Simulation summary

Sn in place of Al or Ga at the interface of AlN on GaN(0001), 2.85×10¹⁴ per cm²; r²SCAN; energy change on moving the impurity from the main interface site to the Ga site in the bulk of GaN -0.15 eV; energy on the Ga site in the fifth atomic layer of GaN relative to the main interface site -0.06 eV; relative energy (substituting for Ga in atomic layer 3 of GaN, vs. main interface site) 0.00 eV; impurity energy on the Ga sublattice in the first atomic plane of GaN, referenced to the principal interfacial site 0.17 eV; energy difference ΔE (Al site in the 2nd AlN atomic plane minus main interfacial site) 0.26 eV; energy change on moving the impurity from the main interface site to the Al site in the bulk of AlN 0.27 eV
substitutional Bi on the Si site at the TiSi(101)/Si(001) interface, incorporated dose: 1.69x10^14 at/cm2; r²SCAN (remark: a nearly equal site gives another shift; an idealized interface; this method failed its lab check); energy of the substitutional solute deep inside the Si region, relative to the primary interface site 0.78 eV; ΔE (substituting for Si in Si atomic layer 7, with respect to the main interfacial site) 0.69 eV; ΔE (substituting for Si in Si atomic layer 3, relative to the main interface site) 0.40 eV; energy difference ΔE (substitutional site in the 2nd Si atomic plane minus main interfacial site) 0.00 eV; energy with respect to the main interfacial site when replacing Si in the first atomic layer of silicon 0.30 eV; impurity energy on the Si sublattice in the first atomic plane of TiSi, referenced to the principal interfacial site 0.05 eV